| compound | space group | method | remark | result |
|---|---|---|---|---|
| TaV2C2 | Immm | DFT (PBEsol) | - | volume of the unit cell (10 atoms) 111.6 Å³ |
| AgGe2SbTe4 | R3m | r2SCAN+rVV10 | - | volume of the unit cell (hexagonal axes) 654.5 Å³; number of formula units Z 3 |
| TaNi2Si3 | #115 | r2SCAN meta-GGA | - | unit cell volume 85.01 Å³; number of formula units Z 1 |
| GaLuO3 | #8 | vdW-DF-cx | doubtful: the cells may differ in a second way, such as a distortion that only some of them made, so their differences needn't come from the stated change | cell volume 231.5 Å³; number of formula units Z 4; volume per atom 11.58 Å³ |